rhombohedral Ce7BBr12 (space group R-3, No. 148) by r2SCAN+U → splitting between the top valence band and the next same-spin band 0.28 eV
orthorhombic RbSrMnO4 (space group P212121, No. 19) by r2SCAN+U → formation energy per atom -2.22 eV per atom
orthorhombic Mg3In11 (space group Immm, No. 71) by DFT (r2SCAN) → N_5s(EF) of In in states/(eV·In atom) 0.11, N_5p(EF) of In in states/(eV·In atom) 0.34
monoclinic NaCa2ScTe4 (space group P2/m, No. 10) by r2SCAN+rVV10 shifted to the HSE06 gap → n at 589 nm along the indicatrix axis 41° from the crystallographic c axis 2.96, b-axis refractive index at 589 nm 3.04, refractive index at 589 nm for light polarized at 23° to a 3.38